r²SCAN predicts that the lithium nickel palladium silicide LiNiPdSi (F-43m, cubic) has a formation enthalpy of -0.5 eV per atom.

r²SCAN gives K₄Ge₂SiTe₆ (P-1, triclinic) a formation enthalpy of -0.7 eV per atom.